formula, space group, system, theory, remark, result, lab value
chalcopyrite lithium gallium ditelluride, -, -, r²SCAN+rVV10 shifted to the HSE06 gap, -, refractive index at 589 nm (across c) 2.86; refractive index at 589 nm (along c) 2.93, -
Mg(IO3)2, P21, holes, HSE06 + spin-orbit coupling, "The holes are so heavy that they may hop rather than move in bands, which the calculation assumes", Seebeck coefficient at 900 K (doping 1e+18 per cm³) 848 μV/K; Seebeck coefficient at 900 K (doping 1e+19 per cm³) 650 μV/K; Seebeck coefficient at 900 K (doping 1e+20 per cm³) 451 μV/K; Seebeck coefficient at 900 K (doping 1e+21 per cm³) 254 μV/K, -
α-AuTi, -, -, r²SCAN, without LO-TO splitting, highest zone-center phonon 287 cm⁻¹, -
Ca3CrN4, Pnma, -, r²SCAN + spin-orbit coupling, -, valence spin splitting 0.00 meV; valence spin splitting coefficient α 0.00 eV Å; conduction spin splitting 0.00 meV; conduction spin splitting coefficient α 0.00 eV Å, -
LiNiCl4, P-1, -, r²SCAN+U+rVV10, -, layer thickness between outermost nuclei 2.67 Å; layer spacing in the crystal 5.59 Å; shortest contact between layers 3.40 Å, -
K3YU2O9, P-3m1, -, r²SCAN, -, distance to the next valence band 0.03 eV, -
F12NiRh3Tl2, R-3m, -, r²SCAN+U, -, field gradient Vzz (Rh) 4.80 ×10²¹ V/m²; field gradient's asymmetry (Rh) 0.02, -
GaLaPt2Si, P4/nmm, -, r²SCAN, -, interband ε2 (0.5 eV) 46; interband ε2 (0.75 eV) 57; interband ε2 (1 eV) 36; interband ε2 (1.25 eV) 27; interband ε2 (1.5 eV) 19; interband ε2 (2 eV) 13, -
Cd3MnSe4, P-43m, -, r²SCAN+rVV10, -, largest spin moment within a sphere 4.30 μB, -
Ir2OS3, Cm, -, r²SCAN+rVV10, the magnetic order is undecided, magnetic moment 0.0 μB per atom, -
RhSn2Y6, P-62m, -, r²SCAN, -, field gradient Vzz (Rh) 12.6 ×10²¹ V/m²; field gradient's asymmetry (Rh) 0.00; field gradient Vzz (Sn) 6.98 ×10²¹ V/m²; field gradient's asymmetry (Sn) 0.00, -
zinc blende boron monophosphide, F-43m, applied [001]–[110] shear of +1.5%, r²SCAN, -, lowest optical phonon at the zone centre (negative if imaginary) 811.2 cm⁻¹; mean lattice thermal conductivity at 300 K 471.9 W/(m K); mean lattice thermal conductivity at 300 K with a single isotope of each element 525.2 W/(m K), "unstrained BP (zincblende, F-43m): thermal conductivity 4.6 W/(cm K)"
C16H20CoO10, P-1, -, r²SCAN+rVV10, -, field gradient Vzz (Co) -12.7 ×10²¹ V/m²; field gradient's asymmetry (Co) 0.36; quadrupole coupling size (Co) 129 MHz; highest NQR line (Co) 27.2 MHz, -
AgCaSi3Yb, Fmmm, -, r²SCAN, -, "electrons per atom (filled shells, Si 3p) 3.2; band centre from the Fermi level (filled shells, Si 3p) -3.38 eV", -
ClS2TlZr, P21/m, -, PET-OMat-S (machine-learned potential), -, elastic Debye temperature 189.2 K, -
As2In5P3, R3m, -, GGA-PBEsol, -, bulk modulus 62 GPa, -
SiAs4Se8, F-43m, -, r²SCAN+rVV10, -, energy above hull 49 meV/atom; cohesive energy 3.15 eV/atom; density 4.91 g/cm³, -
Pm-3m FeRh(100)/Fd-3m Si(100), -, -, r²SCAN+rVV10 with HSE06 band edges, this method failed a lab check: a barrier's change between two metals on one substrate, electron barrier 0.74 eV; hole barrier 0.37 eV, -
CsTlHgCl4, P21/m, -, r²SCAN+rVV10, -, energy above hull 36 meV/atom; cohesive energy 2.69 eV/atom; density 5.20 g/cm³; formation energy with spin-orbit coupling -1.359 eV/atom, -
CaIn2P2, P63/mmc, "(10-11) face, terminated by a half layer of CaIn2 over In, from the bulk band edges", HSE06, -, surface electron affinity 1.9 eV, -
Ba3NaO6Ta, R-3c, "antimony at the tantalum position, on 1 of 4 sublattice sites", GGA-PBEsol, -, substitution energy 4.8 eV, -
BaBiClO2, Cmcm, 300 K, r²SCAN, -, lattice thermal conductivity 3.7 W/(m K); isotopically pure lattice thermal conductivity 3.7 W/(m K); lattice thermal conductivity in 100 nm grains 2.8 W/(m K); lattice thermal diffusivity 2.2 mm²/s; isochoric heat capacity 1.66 MJ/(m³ K); heat capacity weighted anharmonic linewidth percent of frequency 2.6, -
HoRhGe, Pnma, -, r²SCAN, -, interband ε2 (0.5 eV) 37; interband ε2 (0.75 eV) 34; interband ε2 (1 eV) 30; interband ε2 (1.25 eV) 24; interband ε2 (1.5 eV) 19; interband ε2 (2 eV) 14, -
Y2Si2O7, P21/m, -, r²SCAN, -, strongest infrared line 956 cm-1; strongest infrared line's intensity 1340 km/mol; total infrared intensity 8731 km/mol; highest polar longitudinal frequency 1106 cm-1, -